DFT results

According to r²SCAN + spin-orbit coupling, p-type transport in K₄Ru(NO₂)₆ (space group #148) (remark: The holes are so heavy that they may hop rather than move in bands, which the calculation assumes) has a thermopower at 300 K for a doping level of 1e+18 cm⁻³ of 735 μV/K, a thermopower at 300 K for a doping level of 1e+19 cm⁻³ of 537 μV/K, a thermopower at 300 K for a doping level of 1e+20 cm⁻³ of 337 μV/K and a thermopower at 300 K for a doping level of 1e+21 cm⁻³ of 128 μV/K. According to r²SCAN+rVV10, NbBeBi (space group #63) has an electric field gradient (EFG) V_zz at niobium nuclei of 2.06 ×10²¹ V/m², an EFG asymmetry parameter η at the Nb site of 0.04, an absolute value of eQV_zz/h at the niobium nucleus of 15.9 MHz, a maximum niobium nuclear quadrupole resonance (NQR) frequency of 2.65 MHz, an electric field gradient (EFG) V_zz at beryllium nuclei of 0.27 ×10²¹ V/m² and an EFG asymmetry parameter η at the Be site of 0.30. According to r2SCAN, TiMnSb (space group Pnma) has a Ti 3d partial density of states at the Fermi level per eV per Ti atom of 0.45, a Mn 3d partial density of states at the Fermi level per eV per Mn atom of 0.29, a Sb 5s partial density of states at the Fermi level per eV per Sb atom of 0.006 and a Sb 5p partial density of states at the Fermi level per eV per Sb atom of 0.051. At the r2SCAN level, YAl3O6 (space group C2/c) (at 300 K) shows a cubic anharmonicity of the forces at classical thermal amplitudes as a percentage of the harmonic term of 13, a percentage contribution of four-phonon processes to the scattering of heat-carrying phonons of 4 and a percentage contribution of tunneling to thermal conductivity of 8.